Calculations on tetragonal Hf-Ta-Ir compound HfTa4Ir5 in P4/mmm with r²SCAN yield an imaginary dielectric function ε2 (interband only) at 3 eV of 26 and an imaginary dielectric function ε2 (interband only) at 5 eV of 14.